| Compound | Symmetry | Case | Method | Result | measured |
|---|---|---|---|---|---|
| Zr₂OSe₃ | R-3m, No. 166 | element: O | PET-MAD, harmonic, on a structure that the potential relaxed and DFT didn't | ratio of the lowest phonon gap's upper edge to its lower (1 if there is no gap) by a learned potential 1.03; zero-point energy by a learned potential 35.7 meV per atom; vibrational entropy at 298 K by a learned potential 193.2 J/(mol K); mean frequency of O's vibrations by a learned potential 393 cm⁻¹; mean force constant of O by a learned potential 158 N/m | - |
| GaC₃N₅ | Pmmn, No. 59 | - | PET-MAD, harmonic, on a structure that the potential relaxed and DFT didn't | ratio of the lowest phonon gap's upper edge to its lower (1 if there is no gap) by a learned potential 1.06; zero-point energy by a learned potential 135.0 meV per atom; vibrational entropy at 298 K by a learned potential 99.9 J/(mol K) | - |
| LiCaPbInSe₄ | Imma, No. 74 | - | a learned potential, harmonic, on a structure that the potential relaxed and DFT didn't | ratio of the lowest phonon gap's upper edge to its lower (1 if there is no gap) by a learned potential 1.05; zero-point energy by a learned potential 23.7 meV per atom; vibrational entropy at 298 K by a learned potential 325.6 J/(mol K) | - |
| Bi₂RuO₅ | Immm, No. 71 | - | PET-OMat, harmonic, on a structure that the potential relaxed and DFT didn't | ratio of the lowest phonon gap's upper edge to its lower (1 if there is no gap) by a learned potential 1.17; zero-point energy by a learned potential 56.2 meV per atom; vibrational entropy at 298 K by a learned potential 190.4 J/(mol K) | - |
| SrScO₂ | P2₁/m, No. 11 | - | PET-MAD, harmonic, on a structure that the potential relaxed and DFT didn't | ratio of the lowest phonon gap's upper edge to its lower (1 if there is no gap) by a learned potential 1; zero-point energy by a learned potential 55.3 meV per atom; vibrational entropy at 298 K by a learned potential 94.0 J/(mol K) | - |
| Ni7SbAs2 | P63cm | element: Sb | a learned potential, harmonic, on a structure that the potential relaxed and DFT didn't | ratio of the lowest phonon gap's upper edge to its lower (1 if there is no gap) by a learned potential 1.04; zero-point energy by a learned potential 31.6 meV per atom; vibrational entropy at 298 K by a learned potential 339 J/(mol K); mean frequency of Sb's vibrations by a learned potential 153 cm⁻¹; root-mean-square displacement of Sb along one axis at 298 K by a learned potential 0.0938 Å | - |
| Y₂Ge | Cmcm, No. 63 | - | a learned potential, harmonic, on a structure that the potential relaxed and DFT didn't | ratio of the lowest phonon gap's upper edge to its lower (1 if there is no gap) by a learned potential 1; zero-point energy by a learned potential 24.8 meV per atom; vibrational entropy at 298 K by a learned potential 115.5 J/(mol K) | - |
| BaY3InSi2 | Pm | - | PET-OMat, harmonic, on a structure that the potential relaxed and DFT didn't | ratio of the lowest phonon gap's upper edge to its lower (1 if there is no gap) by a learned potential 1.15; zero-point energy by a learned potential 26.2 meV per atom; vibrational entropy at 298 K by a learned potential 273.7 J/(mol K) | - |
| Cu₄MoO₅ | Cm, No. 8 | - | PET-MAD, harmonic, on a structure that the potential relaxed and DFT didn't | ratio of the lowest phonon gap's upper edge to its lower (1 if there is no gap) by a learned potential 1.26; zero-point energy by a learned potential 60.6 meV per atom; vibrational entropy at 298 K by a learned potential 261 J/(mol K) | - |
| CuNOF4 | P-1 | - | a learned potential, harmonic, on a structure that the potential relaxed and DFT didn't | ratio of the lowest phonon gap's upper edge to its lower (1 if there is no gap) by a learned potential 1.11; zero-point energy by a learned potential 69.5 meV per atom; vibrational entropy at 298 K by a learned potential 182.7 J/(mol K) | - |
| Nb₃SbS₆ | P6₃/mcm, No. 193 | element: Sb | PET-MAD, harmonic, on a structure that the potential relaxed and DFT didn't | ratio of the lowest phonon gap's upper edge to its lower (1 if there is no gap) by a learned potential 1.26; zero-point energy by a learned potential 44.3 meV per atom; vibrational entropy at 298 K by a learned potential 259 J/(mol K); mean frequency of Sb's vibrations by a learned potential 92 cm⁻¹; mean force constant of Sb by a learned potential 67 N/m; root-mean-square displacement of Sb along one axis at 0 K by a learned potential 0.0402 Å | - |
| wurtz-stannite Cu₂HgSiS₄ | - | element: Hg | a learned potential, harmonic, on a structure that the potential relaxed and DFT didn't | ratio of the lowest phonon gap's upper edge to its lower (1 if there is no gap) by a learned potential 1.2; zero-point energy by a learned potential 42.4 meV per atom; vibrational entropy at 298 K by a learned potential 248.8 J/(mol K); mean frequency of Hg's vibrations by a learned potential 62 cm⁻¹; root-mean-square displacement of Hg along one axis at 298 K by a learned potential 0.135 Å | - |
| Ge2MoN4 | P63/mmc | - | PET-MAD, harmonic, on a structure that the potential relaxed and DFT didn't | ratio of the lowest phonon gap's upper edge to its lower (1 if there is no gap) by a learned potential 1.22; zero-point energy by a learned potential 85.5 meV per atom; vibrational entropy at 298 K by a learned potential 100.1 J/(mol K) | - |
| BaV₂O₂F₈ | P-1, No. 2 | - | a learned potential, harmonic, on a structure that the potential relaxed and DFT didn't | ratio of the lowest phonon gap's upper edge to its lower (1 if there is no gap) by a learned potential 1.14; zero-point energy by a learned potential 58.7 meV per atom; vibrational entropy at 298 K by a learned potential 358 J/(mol K) | - |
| GeTeSe | P2₁/c, No. 14 | - | PET-MAD, harmonic, on a structure that the potential relaxed and DFT didn't | ratio of the lowest phonon gap's upper edge to its lower (1 if there is no gap) by a learned potential 1.17; zero-point energy by a learned potential 26.1 meV per atom; vibrational entropy at 298 K by a learned potential 125.1 J/(mol K) | - |
| Na₄WSe₄S | P2₁/c, No. 14 | - | PET-MAD, harmonic, on a structure that the potential relaxed and DFT didn't | ratio of the lowest phonon gap's upper edge to its lower (1 if there is no gap) by a learned potential 1.04; zero-point energy by a learned potential 25.9 meV per atom; vibrational entropy at 298 K by a learned potential 418 J/(mol K) | - |
| Sr24Sn3SiO32 | Pm-3m | - | a learned potential, harmonic, on a structure that the potential relaxed and DFT didn't | ratio of the lowest phonon gap's upper edge to its lower (1 if there is no gap) by a learned potential 1.06; zero-point energy by a learned potential 50.0 meV per atom; vibrational entropy at 298 K by a learned potential 1446 J/(mol K) | - |
| Ca₂GaSnN₃ | Pnma, No. 62 | - | PET-MAD, harmonic, on a structure that the potential relaxed and DFT didn't | ratio of the lowest phonon gap's upper edge to its lower (1 if there is no gap) by a learned potential 1.02; zero-point energy by a learned potential 55.0 meV per atom; vibrational entropy at 298 K by a learned potential 157.5 J/(mol K) | - |
| Ba₂Al₂Se₅ | C2/c, No. 15 | - | PET-MAD, harmonic, on a structure that the potential relaxed and DFT didn't | ratio of the lowest phonon gap's upper edge to its lower (1 if there is no gap) by a learned potential 1.19; zero-point energy by a learned potential 29.6 meV per atom; vibrational entropy at 298 K by a learned potential 357.3 J/(mol K) | - |
| AgAlTi₂O₆ | C2/m, No. 12 | - | PET-MAD, harmonic, on a structure that the potential relaxed and DFT didn't | ratio of the lowest phonon gap's upper edge to its lower (1 if there is no gap) by a learned potential 1; zero-point energy by a learned potential 69.5 meV per atom; vibrational entropy at 298 K by a learned potential 187 J/(mol K) | - |
| Lu₂B₄O₉ | P-1, No. 2 | - | a learned potential, harmonic, on a structure that the potential relaxed and DFT didn't | ratio of the lowest phonon gap's upper edge to its lower (1 if there is no gap) by a learned potential 1.01; zero-point energy by a learned potential 111.1 meV per atom; vibrational entropy at 298 K by a learned potential 190 J/(mol K) | - |
| Ta₂SiO₇ | C2, No. 5 | - | PET-MAD, harmonic, on a structure that the potential relaxed and DFT didn't | ratio of the lowest phonon gap's upper edge to its lower (1 if there is no gap) by a learned potential 1.01; zero-point energy by a learned potential 78.1 meV per atom; vibrational entropy at 298 K by a learned potential 182 J/(mol K) | - |
| Sr₃AuPO₂ | P3m1, No. 156 | - | PET-OMat, harmonic, on a structure that the potential relaxed and DFT didn't | ratio of the lowest phonon gap's upper edge to its lower (1 if there is no gap) by a learned potential 1; zero-point energy by a learned potential 33.5 meV per atom; vibrational entropy at 298 K by a learned potential 238.0 J/(mol K) | - |
| Sr₄CaO₅ | R-3m, No. 166 | - | a learned potential, harmonic, on a structure that the potential relaxed and DFT didn't | ratio of the lowest phonon gap's upper edge to its lower (1 if there is no gap) by a learned potential 1; zero-point energy by a learned potential 44.9 meV per atom; vibrational entropy at 298 K by a learned potential 253 J/(mol K) | - |
| PbCu7W8O32 | C2 | element: Pb | a learned potential, harmonic, on a structure that the potential relaxed and DFT didn't | ratio of the lowest phonon gap's upper edge to its lower (1 if there is no gap) by a learned potential 1.01; zero-point energy by a learned potential 70.8 meV per atom; vibrational entropy at 298 K by a learned potential 950 J/(mol K); mean frequency of Pb's vibrations by a learned potential 96 cm⁻¹ | - |
| lanthanum zirconium oxide (La2Zr2O7) | Fd-3m, No. 227 | - | a learned potential, harmonic, on a structure that the potential relaxed and DFT didn't | ratio of the lowest phonon gap's upper edge to its lower (1 if there is no gap) by a learned potential 1.17; zero-point energy by a learned potential 60.1 meV per atom; vibrational entropy at 298 K by a learned potential 234 J/(mol K) | - |
| Y₂TaO₅ | C2/m, No. 12 | - | PET-MAD, harmonic, on a structure that the potential relaxed and DFT didn't | ratio of the lowest phonon gap's upper edge to its lower (1 if there is no gap) by a learned potential 1; zero-point energy by a learned potential 61.9 meV per atom; vibrational entropy at 298 K by a learned potential 157.6 J/(mol K) | - |
| Sr7Mg16MnP16 | Cm | element: Mn | a learned potential, harmonic, on a structure that the potential relaxed and DFT didn't | ratio of the lowest phonon gap's upper edge to its lower (1 if there is no gap) by a learned potential 1; zero-point energy by a learned potential 41.3 meV per atom; vibrational entropy at 298 K by a learned potential 1080 J/(mol K); mean frequency of Mn's vibrations by a learned potential 82 cm⁻¹; root-mean-square displacement of Mn along one axis at 298 K by a learned potential 0.167 Å | - |
| YCoHfN3 | Pnma | - | PET-OMat, harmonic, on a structure that the potential relaxed and DFT didn't | ratio of the lowest phonon gap's upper edge to its lower (1 if there is no gap) by a learned potential 1.35; zero-point energy by a learned potential 61.9 meV per atom; vibrational entropy at 298 K by a learned potential 128.4 J/(mol K) | - |
| K₂CdGeS₄ | I-42m, No. 121 | - | a learned potential, harmonic, on a structure that the potential relaxed and DFT didn't | ratio of the lowest phonon gap's upper edge to its lower (1 if there is no gap) by a learned potential 1.16; zero-point energy by a learned potential 35.0 meV per atom; vibrational entropy at 298 K by a learned potential 265.6 J/(mol K) | - |
| hafnium dioxide (HfO2) | P2₁/m, No. 11 | - | PET-MAD, harmonic, on a structure that the potential relaxed and DFT didn't | ratio of the lowest phonon gap's upper edge to its lower (1 if there is no gap) by a learned potential 1; zero-point energy by a learned potential 69.5 meV per atom; vibrational entropy at 298 K by a learned potential 56.1 J/(mol K) | HfO2 (phase not stated): standard entropy = 59.3 J/(mol K) (298 K) |
| MgRu₂Se₅ | Pmn2₁, No. 31 | - | PET-MAD, harmonic, on a structure that the potential relaxed and DFT didn't | ratio of the lowest phonon gap's upper edge to its lower (1 if there is no gap) by a learned potential 1; zero-point energy by a learned potential 35.1 meV per atom; vibrational entropy at 298 K by a learned potential 240.0 J/(mol K) | - |